Simulation summary

Within PET-OMat-S (machine-learned potential), V2FeIr3 (Cmmm) is found to have a volume per atom of 13 Å³/atom. Within r2SCAN+rVV10, Hf2SnO6 (Pbcn) is found to have a volume per atom of 12 Å³/atom.